Simulation summary

With optB86b-vdW, we obtain for BaPd [P6_3/mmc, #194] (remark: doubtful: it includes the strain energy of another functional's geometry) a formation energy from the elements of -0.6 eV/atom. With HSE06 + spin-orbit coupling, we obtain for Hf2TiS6 [C2/m, #12] an undoped electrical conductivity over relaxation time along the best-conducting direction at 600 K of 8.5e-05 ×10¹⁸ per Ω m s, an undoped electrical conductivity over relaxation time along the best-conducting direction at 900 K of 0.0099 ×10¹⁸ per Ω m s, an electrical conductivity divided by relaxation time (undoped, second-best conducting axis, 600 K) of 6.7e-05 ×10¹⁸ per Ω m s, an electrical conductivity divided by relaxation time (undoped, second-best conducting axis, 900 K) of 0.0068 ×10¹⁸ per Ω m s, an undoped conductivity-to-relaxation-time ratio in the third most conductive principal direction at 600 K of 3.5e-05 ×10¹⁸ per Ω m s and an undoped conductivity-to-relaxation-time ratio in the third most conductive principal direction at 900 K of 0.0049 ×10¹⁸ per Ω m s. Calculations on Li2TlAgCl6 [R3, #146] with r2SCAN shifted to the HSE06 gap yield a RI (long-wavelength limit) of 1.99, an ε∞ of 3.97, a n(589 nm) of 2.16, a long-wavelength birefringence of 0.003, a birefringence value (Δn) at λ = 589 nm of 0.027 and a threshold energy for direct absorption of 1 per micrometer of 2.46 eV. With r²SCAN, we obtain for L21 Cu2ZrAl a cell volume per atom of 15 Å³ per atom. With HSE06, we obtain for Pb2ZrTiO6 [P4mm] a computed bandgap of 3.5 eV. With HISS+SOC, we obtain for Ir2In3 [P-3m1, #164] a computed bandgap of 0.0 eV. Calculations on NbAu2 [P6/mmm, #191] with r²SCAN (remark: without LO-TO splitting) yield a highest Γ-point phonon frequency of 171 cm^-1. With r²SCAN, we obtain for YbCu2Ge2 [I4/mmm, #139] an Yb 5d orbital occupancy per atom of 2.0, an ytterbium 5d band centre (filled states only, Fermi level at zero) of -4.14 eV, an Yb 4f orbital occupancy per atom of 13.7, an ytterbium 4f band centre (filled states only, Fermi level at zero) of -0.33 eV, a Cu 3d orbital occupancy per atom of 9.7 and a copper 3d band centre (filled states only, Fermi level at zero) of -3.47 eV. With r2SCAN with hybrid band edges, we obtain for amorphous Ta0.8Sc0.2O2.3 on top of GaN (remark: a learned potential made the glass; this method failed a lab check: barrier for electrons) an electron barrier height of 1.399 eV. Calculations on V(111) covered by PdCoO2(0001), coincidence cell 2 with r2SCAN+rVV10 yield a work of separation (WoS) of 5.58 J/m2, a shortest nearest-neighbor distance across the interface of 2.25 Å and a contact potential of 0.622 eV. Calculations on a neutral Sc vacancy in InScN2 [Pmc21] (32-atom cell) with r²SCAN (remark: doubtful: two programs disagree under PBEsol) yield a maximum local spin moment of 0.579 μB. Calculations on orthorhombic ZnGeN2 [Pna2_1, #33] with r²SCAN yield a vibrational free energy at 50 K of 77 meV atom⁻¹, a vibrational free energy at 100 K of 76 meV atom⁻¹, a vibrational free energy at 200 K of 69 meV atom⁻¹, a vibrational free energy at 298 K of 54 meV atom⁻¹, a vibrational free energy at 600 K of -22 meV atom⁻¹ and a vibrational free energy at 1000 K of -178 meV atom⁻¹.